r2SCAN meta-GGA predicts that orthorhombic AgMoO₂(AsO₄) (P2₁2₁2₁, #19) has an atomic volume of 14 Å^3/atom.
HSE06 hybrid DFT gives monoclinic Sr₂SiSe₃S (P2₁, #4) a theoretical minimum direct band gap of 3.41 eV.
Measurements on unstrained Mn2B (phase not stated) find a band gap of 0 eV (a metal, no gap). DFT (PBEsol) predicts that tetragonal Mn₂B (I4/mcm, #140) (cell parameters taken from Ni₂B) has a theoretical E_gap of 0.0 eV.
r2SCAN meta-GGA gives CsKTeI4 (Pmmm) a net magnetic moment μ of 0.0 Bohr magnetons per atom.